DFT results

AlB2-type YB₂ (-0.75% biaxial strain in the (10-10) plane) was studied in r2SCAN meta-GGA (remark: without LO-TO splitting), where its maximum zone-center phonon frequency (no LO-TO splitting) equals 634 cm-1. trigonal CdHgS₂ in P3m1 (at 2 GPa) was studied in GGA-PBEsol (remark: without LO-TO splitting), where its maximum zone-center phonon frequency (no LO-TO splitting) equals 305 cm-1.